Simulation summary

- glassy Ge–As–Se (5 at.% Ge, 27 at.% As and 68 at.% Se): r2SCAN+rVV10 (remark: a learned potential made the glass) lattice vibrational entropy at 300 K 5.08 k_B per atom, E_ZPE 26.3 meV/atom
- Mn3FePd12 in P4/mmm: r2SCAN meta-GGA E_above_hull 3 meV/atom, energy of cohesion 4.28 eV/atom, DOS at E_F 0.76 per eV per atom, bare Sommerfeld coefficient 28.5 mJ/(mol K²), calculated density 10.56 g/cm^3
- Rh2NiGe in Fm-3m, (110) surface, 4.2 Å film: PBEsol+DMFT linear specific heat coefficient γ 36.904 mJ/(mol K²)
- monoclinic chromium diarsenide (CrAs2) in No. 12, ε_[001] = +3%, uniaxial: PBEsol+DMFT linear specific heat coefficient γ 4.350 mJ/(mol K²)